Within r²SCAN+rVV10, SnSe5 (C2/m) is found to have a B/G of 1.81, a longitudinal elastic wave velocity (vl) of 3.20 km/s, a transverse sound velocity of 1.80 km/s, an average sound velocity of 2.00 km/s, a θD of 203 K and a glass limit of κ_lat of 0.44 W/m-K.

Within r²SCAN+rVV10, ScCsBr4 (C2/c) is found to have an electron DOS effective mass of 9.7 m_0, an effective density of states at the conduction band edge at 300 K of 7.5e+20 cm⁻³, an energy separation between the two lowest conduction bands of 0.00 eV, a valence-band hole effective mass of 2.7 m_0, a hole DOS mass mdh of 5.5 m_0 and a VB effective density of states at 300 K of 3.2e+20 cm⁻³.

CuIBr5 (P-1) was studied in r²SCAN+rVV10, where its principal EFG component Vzz at the I site equals -151 ×10²¹ V/m², its (Vxx − Vyy)/Vzz at the I site equals 0.02, its magnitude of the I quadrupole coupling constant equals 2519 MHz and its highest ν_NQR(I) equals 756 MHz.

Electron carriers in AlCsO2 (Fd-3m) was studied in HSE06 + SOC, where its Seebeck coefficient α for a doping density of 1e+18/cm³ at 900 K equals -519 uV/K, its Seebeck coefficient α for a doping density of 1e+19/cm³ at 900 K equals -325 uV/K, its Seebeck coefficient α for a doping density of 1e+20/cm³ at 900 K equals -168 uV/K and its Seebeck coefficient α for a doping density of 1e+21/cm³ at 900 K equals -129 uV/K.

CoLa2PN (P2_1/m) was studied in DFT (r2SCAN), where its minimum Co–N interatomic distance equals 1.87 angstrom, its minimum Co–P interatomic distance equals 2.28 angstrom and its minimum La–N interatomic distance equals 2.39 angstrom.

SnHfSe4 (Pmc2_1) was studied in hybrid DFT (HSE06), where its theoretical band-gap energy equals 0.21 eV.

P-type conduction in Sc2S3 (C2/c) was studied in HSE06 + SOC, where its maximum power factor divided by relaxation time at 300 K equals 8.6 ×10¹⁰ W/(m K² s), its maximum power factor divided by relaxation time at 600 K equals 28 ×10¹⁰ W/(m K² s) and its maximum power factor divided by relaxation time at 900 K equals 46 ×10¹⁰ W/(m K² s).

Sn3Rh4Si (Pm) was studied in DFT (r2SCAN), where its electron occupation of the 4d subshell per rhodium atom equals 8.5, its centroid of the occupied Rh 4d PDOS (EF = 0) equals -2.58 eV, its electron occupation of the 5s subshell per tin atom equals 1.4, its centroid of the occupied Sn 5s PDOS (EF = 0) equals -7.71 eV, its electron occupation of the 5p subshell per tin atom equals 2.4 and its centroid of the occupied Sn 5p PDOS (EF = 0) equals -3.42 eV.

fcc Cu was studied in DFT (r2SCAN), where its interband contribution to ε2 at 0.5 eV equals 0.00, its interband contribution to ε2 at 0.75 eV equals 0.00, its interband contribution to ε2 at 1 eV equals 0.00, its interband contribution to ε2 at 1.25 eV equals 0.00, its interband contribution to ε2 at 1.5 eV equals 0.09 and its interband contribution to ε2 at 2 eV equals 8.2.

CaMg6Zr (P-6m2) was studied in DFT (r2SCAN), where its mean atomic volume equals 23.9 Å3/atom.

Within r²SCAN + SOC, CrFeAl2 (Fm-3m) is found to have a Cr orbital moment for magnetization along the a axis of -0.002 μB and a Fe orbital moment for magnetization along the a axis of 0.009 μB.

C5H7N2O3PZn (P2_1/c) was studied in r²SCAN+rVV10, where its average atomic basin volume of zinc from Bader analysis equals 10.8 Å3, its average atomic basin volume of carbon from Bader analysis equals 10.0 Å3, its average atomic basin volume of phosphorus from Bader analysis equals 3.7 Å3, its average atomic basin volume of oxygen from Bader analysis equals 16.7 Å3, its average atomic basin volume of nitrogen from Bader analysis equals 14.7 Å3 and its average atomic basin volume of hydrogen from Bader analysis equals 5.5 Å3.

Within r²SCAN+rVV10, Li2Nb4O11 (C2/m) is found to have a hole band mass in a direction inclined at 6° to [100] of 3.3 m_0, a b-axis hole mass mh,b of 5.0 m_0 and a hole effective mass at 6 degrees from the direction perpendicular to the ab plane of 29 m_0.

The (010) surface of Lu2Hf4Ga3C3 (Cmcm) was studied in DFT (r2SCAN) (remark: perhaps lowered by a distortion), where its surface energy equals 1.79 J/m^2.

Within r²SCAN+rVV10, BiAs3 (Pmm2) is found to have a volume-normalised absorption cross-section of a small spherical particle in water over 400–700 nm of 7.4 μm²/μm³ and a volume-normalised absorption cross-section of a small spherical particle in water over 700–1350 nm of 2.2 μm²/μm³.

Within r²SCAN+rVV10, C22H28MnN4O6 (P-1) is found to have a me* of 2.80 m_0.

Pt5RhSc4 (C2/m) was studied in DFT (r2SCAN), where its modulus of elasticity in shear equals 51.5 GPa, its Young modulus equals 140 GPa, its transverse contraction ratio equals 0.36, its ρ_calc equals 12.5 g/cc, its bulk modulus under hydrostatic loading equals 166 GPa and its universal elastic anisotropy index equals 0.65.

Within DFT (r2SCAN), TcTiB2 (Pnma) is found to have a theoretical band-gap energy of 0.00 eV.

PtRhMo2 (Pmmm) was studied in GAM, where its density of states within about 0.2 eV of the Fermi energy equals 0.802 states/eV per atom and its Fermi-surface average of vF equals 3.752 10⁵ m/s.

Within r²SCAN + SOC, Pt2Rh8Cr (C2/m) is found to have a magnetocrystalline anisotropy constant of 0.56 MJ/m³ and a magnetic anisotropy energy (MAE) of 0.53 meV per magnetic atom.

AgTaS3 (Cmcm) was studied in DFT (r2SCAN), where its D(EF) equals 0.012 per eV per atom.

Within DFT (r2SCAN), ZrCeSr2O6 (P2_1/c) is found to have a formation energy relative to the convex hull of 23 meV atom⁻¹, a cohesive energy per atom of 6.53 eV per atom and a ρ_calc of 5.60 g/cc.

HgKS (C2/m) was studied in MACE-MPA-0 (machine-learned potential), where its mean atomic volume equals 29.1 Å3/atom.

Within r²SCAN+rVV10, CaK2RbI5 (Immm) is found to have a formation energy relative to the convex hull of 76 meV atom⁻¹, a cohesive energy per atom of 3.04 eV per atom, a ρ_calc of 3.33 g/cc and a ΔHf (incl. SOC) of -1.672 eV per atom.